Compound  Symmetry  System  Functional  Smallest direct quasiparticle gap from G0W0 on top of r2SCAN [eV]  Lowest direct bandgap relative to the fundamental bandgap (one-shot GW from r2SCAN) [eV]  expt.
Dion–Jacobson layered perovskite CsSr2Nb3O10  -  -  G₀W₀@r²SCAN  3.87  0.51  -
cubic BaSnO3  Pm-3m  start: r²SCAN  G₀W₀@r²SCAN  3.43  0.46  smallest direct gap 3.5 eV (single crystal, onset of direct absorption, approximate, ellipsometry)
Be1 Sc2 Te4  Pnma  start: r²SCAN  G₀W₀@r²SCAN  1.63  0.00  -